Simulation summary

FeSe4O10 in Pnc2
functional: r2SCAN+U shifted to the HSE06 gap
calculated onset above band gap: 0.00 eV
onset of direct absorption at 10 per μm: 0.58 eV
direct absorption at 589 nm: 5.5 per μm
efficiency of an ideal solar cell 0.5 μm thick by direct absorption: 16.6 %

Cl2 F6 K3 Ru1 in P-3m1
functional: r2SCAN shifted to the HSE06 gap
calculated onset above band gap: 0.01 eV
onset of direct absorption at 10 per μm: 2.19 eV
direct absorption at 589 nm: 4.3 per μm
efficiency of an ideal solar cell 0.5 μm thick by direct absorption: 14.1 %

K3 Pa2 Te6 Tl1 in C2/m
functional: r2SCAN+rVV10 shifted to the HSE06 gap
calculated onset above band gap: 0.49 eV
onset of direct absorption at 10 per μm: 2.85 eV
direct absorption at 589 nm: 1.5 per μm
efficiency of an ideal solar cell 0.5 μm thick by direct absorption: 17.3 %

FeIn2S4 (iron thioindate) in I-42m
functional: r2SCAN+rVV10 shifted to the HSE06 gap
calculated onset above band gap: 0.43 eV
onset of direct absorption at 10 per μm: 3.08 eV
direct absorption at 589 nm: 0.00 per μm
efficiency of an ideal solar cell 0.5 μm thick by direct absorption: 10.6 %

Mg1 Te2 Tl2 in Ibam
functional: r2SCAN shifted to the HSE06 gap + SOC
calculated onset above band gap: 0.06 eV
onset of direct absorption at 10 per μm: 1.88 eV
direct absorption at 589 nm: 14 per μm
efficiency of an ideal solar cell 0.5 μm thick by direct absorption: 29.6 %

Br6 Cs1 Ga1 U1 in P-31c
functional: r2SCAN+U shifted to the HSE06 gap
calculated onset above band gap: 0.04 eV
onset of direct absorption at 10 per μm: 3.99 eV
direct absorption at 589 nm: 0.00 per μm
efficiency of an ideal solar cell 0.5 μm thick by direct absorption: 6.5 %

Ag4 K2 Se3 in C2/m
functional: r2SCAN shifted to the HSE06 gap
calculated onset above band gap: 0.02 eV
onset of direct absorption at 10 per μm: 1.92 eV
direct absorption at 589 nm: 11 per μm
efficiency of an ideal solar cell 0.5 μm thick by direct absorption: 19.3 %

Ba1 P2 Sn1 in I-42d
functional: r2SCAN+rVV10 shifted to the HSE06 gap
calculated onset above band gap: 0.47 eV
onset of direct absorption at 10 per μm: 2.59 eV
direct absorption at 589 nm: 1.8 per μm
efficiency of an ideal solar cell 0.5 μm thick by direct absorption: 17.9 %

Cl6 Co1 Mn1 Rb1 in P1
functional: r2SCAN+U+rVV10 shifted to the HSE06 gap
calculated onset above band gap: 0.34 eV
onset of direct absorption at 10 per μm: 2.20 eV
direct absorption at 589 nm: 0.020 per μm
efficiency of an ideal solar cell 0.5 μm thick by direct absorption: 18.3 %

Na2Ba2UO2S4 in P-1
functional: r2SCAN shifted to the HSE06 gap
calculated onset above band gap: 0.24 eV
onset of direct absorption at 10 per μm: 3.06 eV
direct absorption at 589 nm: 0.00 per μm
efficiency of an ideal solar cell 0.5 μm thick by direct absorption: 7.2 %

Cu1 Hf1 N1 S1 in R-3m
functional: r2SCAN shifted to the HSE06 gap
calculated onset above band gap: 1.62 eV
onset of direct absorption at 10 per μm: 3.59 eV
direct absorption at 589 nm: 0.00 per μm
efficiency of an ideal solar cell 0.5 μm thick by direct absorption: 1.4 %

F7 Ir1 Yb1 in P2_1
functional: r2SCAN shifted to the HSE06 gap
calculated onset above band gap: 0.00 eV
onset of direct absorption at 10 per μm: 2.19 eV
direct absorption at 589 nm: 0.00 per μm
efficiency of an ideal solar cell 0.5 μm thick by direct absorption: 16.8 %

Ca4 Ra1 Te5 in C2/m
functional: r2SCAN shifted to the HSE06 gap + SOC
calculated onset above band gap: 0.79 eV
onset of direct absorption at 10 per μm: 3.23 eV
direct absorption at 589 nm: 0.00 per μm
efficiency of an ideal solar cell 0.5 μm thick by direct absorption: 5.2 %

LaYS3 (lanthanum yttrium sulfide) in P2_1/m
functional: r2SCAN shifted to the HSE06 gap
calculated onset above band gap: 0.93 eV
onset of direct absorption at 10 per μm: 3.45 eV
direct absorption at 589 nm: 0.19 per μm
efficiency of an ideal solar cell 0.5 μm thick by direct absorption: 9.5 %

Br6 Cl2 Pb3 Sn1 in C2/m
functional: r2SCAN shifted to the HSE06 gap + SOC
calculated onset above band gap: 0.25 eV
onset of direct absorption at 10 per μm: 2.89 eV
direct absorption at 589 nm: 0.00 per μm
efficiency of an ideal solar cell 0.5 μm thick by direct absorption: 12.6 %

Li4 S4 U1 in C2/m
functional: r2SCAN shifted to the HSE06 gap
calculated onset above band gap: 0.51 eV
onset of direct absorption at 10 per μm: 3.17 eV
direct absorption at 589 nm: 0.00 per μm

Li2CuF6 in Pnnm
functional: r2SCAN shifted to the HSE06 gap
calculated onset above band gap: 0.08 eV
onset of direct absorption at 10 per μm: 3.05 eV
direct absorption at 589 nm: 0.00 per μm
efficiency of an ideal solar cell 0.5 μm thick by direct absorption: 7.5 %

galenobismutite (PbBi2S4)
functional: r2SCAN shifted to the HSE06 gap + SOC
calculated onset above band gap: 0.22 eV
onset of direct absorption at 10 per μm: 1.70 eV
direct absorption at 589 nm: 24 per μm
efficiency of an ideal solar cell 0.5 μm thick by direct absorption: 26.6 %

Cu3TaTe2Se2 in Cmm2
functional: r2SCAN+rVV10 shifted to the HSE06 gap
calculated onset above band gap: 0.70 eV
onset of direct absorption at 10 per μm: 2.77 eV
direct absorption at 589 nm: 0.00 per μm
efficiency of an ideal solar cell 0.5 μm thick by direct absorption: 9.0 %

Ag1 Ba1 Sb1 Se3 in C2/c
functional: r2SCAN+rVV10 shifted to the HSE06 gap
calculated onset above band gap: 0.08 eV
onset of direct absorption at 10 per μm: 2.17 eV
direct absorption at 589 nm: 8.7 per μm
efficiency of an ideal solar cell 0.5 μm thick by direct absorption: 25.9 %

Mn2NbV3(PO4)6 in P1
functional: r2SCAN+U shifted to the HSE06 gap
calculated onset above band gap: 0.09 eV
onset of direct absorption at 10 per μm: 3.02 eV
direct absorption at 589 nm: 0.00 per μm
efficiency of an ideal solar cell 0.5 μm thick by direct absorption: 6.3 %

La2HTe2F in P-6m2
functional: r2SCAN shifted to the HSE06 gap
calculated onset above band gap: 0.20 eV
onset of direct absorption at 10 per μm: 3.08 eV
direct absorption at 589 nm: 0.00 per μm
efficiency of an ideal solar cell 0.5 μm thick by direct absorption: 11.8 %

C18H14O3 in P-1
functional: r2SCAN+rVV10 shifted to the HSE06 gap
calculated onset above band gap: 0.07 eV
efficiency of an ideal solar cell 0.5 μm thick by direct absorption: 20.7 %

Ag1 Cd1 F6 Rb2 in I4/mmm
functional: r2SCAN shifted to the HSE06 gap
calculated onset above band gap: 0.19 eV
onset of direct absorption at 10 per μm: 2.53 eV
direct absorption at 589 nm: 0.00 per μm
efficiency of an ideal solar cell 0.5 μm thick by direct absorption: 11.7 %